| Crystal | Space group | System | Functional | Remark | Result | measured |
|---|---|---|---|---|---|---|
| Sr3GeO5 | P4/ncc | Ni_Ge | r2SCAN with HSE06 band edges | further charges may be stable | (0/−) defect level above the top of the valence band 1.13 eV; (0/−) defect level below the bottom of the conduction band 3.49 eV; (−/2−) defect level above the top of the valence band 3.02 eV; (−/2−) defect level below the bottom of the conduction band 1.61 eV; (2−/3−) defect level above the top of the valence band 4.62 eV; (2−/3−) defect level below the bottom of the conduction band 0.00 eV | - |
| titania(B) | C2/m | Al_Ti, site 4i at 0.19 0 0.78 | DD-RSH-CAM | - | (0/−) defect level above the top of the valence band 2.16 eV; (0/−) defect level below the bottom of the conduction band 3.32 eV | - |
| Ag2LiPS4 | I-42m | As_S | r2SCAN with HSE06 band edges | - | (0/−) defect level above the top of the valence band 1.50 eV; (0/−) defect level below the bottom of the conduction band 1.27 eV | - |
| Cu2HgSnSe3S | Cm | Mg on Cu's site | HSE06 | - | (+/0) defect level above the top of the valence band 0.41 eV; (+/0) defect level below the bottom of the conduction band 0.00 eV | - |
| ordered Ga0.25Al0.75N | P-43m | Si_Al | HSE06 | - | (+/0) defect level above the top of the valence band 4.53 eV; (+/0) defect level below the bottom of the conduction band 0.10 eV | - |
| Bi6GeTe10 | R-3m | V_Te, site 6c at 0 0 0.18 | DD-RSH-CAM | - | (2+/0) defect level above the top of the valence band 0.29 eV; (2+/0) defect level below the bottom of the conduction band 0.47 eV | - |
| CrVO4-type indium(III) phosphate | - | Cl_O, site 8f at 0 0.25 0.06 | r2SCAN with HSE06 band edges | - | (+/0) defect level above the top of the valence band 3.85 eV; (+/0) defect level below the bottom of the conduction band 0.61 eV | - |
| GaMg2CuSe4 | I-42m | Mg_Ga | r2SCAN with HSE06 band edges | further charges may be stable | (0/−) defect level above the top of the valence band 0.51 eV; (0/−) defect level below the bottom of the conduction band 1.70 eV | - |
| NaS2 | I-42d | P on S's site, site 16e at 0.12 0.65 0.65 | DD-RSH-CAM | - | (+/0) defect level above the top of the valence band 1.24 eV; (+/0) defect level below the bottom of the conduction band 2.85 eV; (0/−) defect level above the top of the valence band 1.97 eV; (0/−) defect level below the bottom of the conduction band 2.12 eV | - |
| cubic barium tin oxide | - | N_O | HSE06 | - | (+/0) defect level above the top of the valence band 1.24 eV; (+/0) defect level below the bottom of the conduction band 1.27 eV; (0/−) defect level above the top of the valence band 2.22 eV; (0/−) defect level below the bottom of the conduction band 0.29 eV | - |
| Mg3ZnO4 | Pm-3m | Al on Mg's site | HSE06 | - | (+/0) defect level above the top of the valence band 4.17 eV; (+/0) defect level below the bottom of the conduction band 0.03 eV | - |
| K2GeAs2 | Ibam | As_Ge | HSE06 | - | (+/0) defect level above the top of the valence band 0.80 eV; (+/0) defect level below the bottom of the conduction band 0.77 eV; (0/−) defect level above the top of the valence band 1.29 eV; (0/−) defect level below the bottom of the conduction band 0.29 eV | - |
| AgCuS (copper silver sulfide) | Cmcm | Cd_Ag | HSE06 | - | (+/0) defect level above the top of the valence band 0.70 eV; (+/0) defect level below the bottom of the conduction band 0.33 eV; (0/−) defect level above the top of the valence band 0.72 eV; (0/−) defect level below the bottom of the conduction band 0.31 eV | - |
| BaSi2P2 | P42mc | P vacancy | r2SCAN with HSE06 band edges | - | (+/0) defect level above the top of the valence band 0.57 eV; (+/0) defect level below the bottom of the conduction band 0.77 eV; (0/−) defect level above the top of the valence band 0.86 eV; (0/−) defect level below the bottom of the conduction band 0.48 eV | - |
| Ti3O3N2 | Cm | O_N, site 2a at 0.82 0 0.06 | HSE06 | further charges may be stable | (+/0) defect level above the top of the valence band 2.77 eV; (+/0) defect level below the bottom of the conduction band 0.21 eV | - |
| CdTe (cadmium(II) telluride) | - | Cr_Cd | r2SCAN+rVV10 with HSE06 band edges | - | (+/0) defect level above the top of the valence band 0.39 eV; (+/0) defect level below the bottom of the conduction band 1.18 eV; (0/−) defect level above the top of the valence band 1.26 eV; (0/−) defect level below the bottom of the conduction band 0.32 eV | CdTe (F-43m): defect level above the valence band 1.3 eV (for Cr, single acceptor (0/-)) |